First-principles data

NbS3Sr [Pm-3m]
functional: DFT (r2SCAN)
ρ: 4.058 g/cm3
mean nearest-neighbour distance: 2.619 Å
a: 4.838 Å
⟨dNN⟩ (S site, 2-fold coordination): 2.419 Å

Ag2BeGeS4 [I-4], Li dopant on a Be site (Li_Be)
functional: r²SCAN with HSE06 band edges
N_unpaired (q = 0): 1
N_unpaired (q = -1): 0.00

ordered Ta0.2Nb0.8Ru [P2/m], at 5 gigapascals
functional: DFT (PBEsol)
density of states within about 0.2 eV of the Fermi energy: 0.655 states/eV per atom

GeNiV [Pnma], (210)-oriented surface, Ge termination above V
functional: DFT (r2SCAN)
magnetic moment within the atomic spheres of the uppermost V atoms: 1.88 Bohr magnetons

Ge4NiRh3 [Pm]
functional: DFT (r2SCAN)
average Bader volume per Ni atom: 12.4 Å3
average Bader volume per Rh atom: 16.5 Å3
average Bader volume per Ge atom: 14.0 Å3

HgS4Tl8 [R-3m]
functional: r²SCAN+rVV10
interband contribution to ε2 at 0.5 eV: 1.6
interband contribution to ε2 at 0.75 eV: 1.7
interband contribution to ε2 at 1 eV: 3.0
interband contribution to ε2 at 1.25 eV: 5.8
interband contribution to ε2 at 1.5 eV: 8.1
interband contribution to ε2 at 2 eV: 13

HfCuGe [I4/mmm]
functional: DFT (r2SCAN)
electron–phonon coupling constant λ: 0.18
relative contribution of the three lowest phonon branches to λ: 22 %
SC transition temperature (Tc): 0.00 K
Tc^aniso: 0.00 K
electronic specific heat coefficient γ including electron-phonon enhancement: 2.0 mJ/(K² mol of formula units)
total density of states at EF (spin up + spin down): 0.24 per eV per atom

LaZrCu2Sb2 [P-3m1]
functional: BEEF-vdW
remark: doubtful: the average over energy may be far from the value at the Fermi level itself, and can even change the other way
density of states within about 0.2 eV of the Fermi energy: 0.487 states/eV per atom

AgLa3 [P4/mmm], (100)-oriented surface, 2 La termination above LaAg
functional: DFT (r2SCAN)
E_vac − EF: 2.81 eV

glassy As23Ge21Te56
functional: r²SCAN+rVV10
remark: a learned potential made the glass
mass density: 5.319 g/cm3
E: 22.114 GPa
mean coordination number: 2.677
average bond distance: 2.633 Å
per-atom formation energy: 0.080 eV/atom

B5N4P [Imm2]
functional: PET-OMat-S (machine-learned potential)
bulk modulus B0: 292 GPa

LiInGe2O6 [Pbca]
functional: r²SCAN+rVV10
calculated band gap: 3.36 eV